DFT results

| crystal | symmetry | system | theory | resistivity from phonons at 300 K (in the basal plane) [μΩ cm] | resistivity from phonons at 300 K (along c) [μΩ cm] | electron-phonon coupling constant λ | electrons' mean free path at 300 K [nm] |
|---|---|---|---|---|---|---|---|
| Hf3TaCN3 | P3m1 | - | r²SCAN | 78.51 | 29.32 | 0.492 | 4.817 |
| rhombohedral Ga2NiY | #166 | lattice fixed to that of YNiSi2 | GGA-PBEsol | 15.72 | 50.54 | 0.394 | 7.127 |